[r2SCAN+rVV10 with HSE06 band edges] SiSe2 in P2_1/c, selenium vacancy, site 4e at 0.49 0.19 0.73, in the growth that favours it most: defect formation energy with E_F halfway between the VBM and CBM = 1.28 eV
[r2SCAN] MgZr2Ti in P4/mmm, (1 1 0)-oriented surface, 8.5 Å film: work function Φ = 3.72 eV
[r2SCAN+rVV10] hexagonal CdSe(10-10) with a cubic NaBr(100) overlayer: work of interfacial separation = 0.253 J/m2, minimum interfacial distance = 2.80 Å, interface dipole = -0.785 eV
[LDA] NaPt2Be2 in I4/mmm: elastic shear modulus = 39 GPa, modulus of elasticity in tension = 97 GPa
[PBEsol] SrIrGe2 in R-3m, +2.25% biaxial strain in the (0001) plane: DOS within ~0.2 eV of E_F = 0.693 states/eV per atom, mean magnitude of the group velocity on the Fermi surface = 3.958 10⁵ m/s, total energy per atom referenced to zero strain = 13.91 meV per atom, ⟨σ_∥⟩ (tension positive) = 4.753 GPa
[r2SCAN+rVV10 with HSE06 band edges] Pnma BiF3(010) on Fm-3m K2PdCl6(100): valence band offset ΔE_v (positive if lower in K2PdCl6) = -2.25 eV
[r2SCAN-L] Ir2Co in C2/m: DOS within ~0.4 eV of E_F = 1.159 states/eV per atom, spin polarisation in the vicinity of the Fermi level = -3.67 %, largest local magnetic moment (spin contribution) = 1.617 Bohr magnetons
[PET-OMat-S (machine-learned potential)] LaOsSi3 in I4mm, -1% biaxial strain in the (001) plane: softest optical mode frequency at q = 0 (negative if unstable) = 114.6 cm-1
[AM05] Ba5Bi2O2 in P4/mmm, neutral Bi vacancy (8-fold site), 36-atom cell (remark: doubtful: the moment doesn't fit the electron count, so bands are partly filled on this k-mesh): total spin moment per cell = 0.661 Bohr magnetons, largest local magnetic moment (spin contribution) = 0.006 Bohr magnetons
[r2SCAN] CaC2 in I4/mmm, (3 1 0)-oriented surface, CaC2-terminated, with CaC2 beneath: γ_surf = 0.73 J/m2
[r2SCAN+rVV10] MgSb2F12 in C2, 121Sb Mössbauer resonance: Sb isomer shift δ (vs. InSb) = 9.85 mm/s, Mössbauer quadrupole coupling of antimony = -2.58 mm/s, V_zz(Sb) = 5.88 ×10²¹ V/m², EFG asymmetry parameter η at the Sb site = 0.22
[r2SCAN+rVV10] non-crystalline Ge6Se35Si10Te49 (remark: a learned potential made the glass; the alloy has partly unmixed; this method failed its lab check; its conductivities tend to be low): Allen-Feldman thermal conductivity at 600 K = 0.123 W m-1 K-1
[r2SCAN+rVV10 shifted to the HSE06 gap] C10H10Br2Cl4CuN2 in C2/c: refractive index n (λ → ∞) = 1.74, high-frequency relative permittivity = 3.02, real refractive index (589 nm) = 1.78, Δn(λ → ∞) = 0.087, birefringence Δn at 589 nm = 0.097, ν_d = 23
[r2SCAN] Mg2Pd3Cu3 in Pmmm: average Mg Bader charge = 1.60 e, average Pd Bader charge = -0.87 e, average Cu Bader charge = -0.20 e
[rVV10] C6H14N2Te10 in P-1: largest H–ligand distance in the first coordination shell = 1.747 Å
[r2SCAN] Sr6Au5P in Immm: bare conduction-electron plasma energy E_p = 3.18 eV, lowest bare plasma energy over all polarisations = 2.56 eV, energy of the lowest plasmon mode = 9.76 eV, Q_LSP (−ε′/ε″) at 633 nm = 0.30, solar energy absorption of an opaque layer = 48 %, visible light transmittance of a 10 nm film = 45 %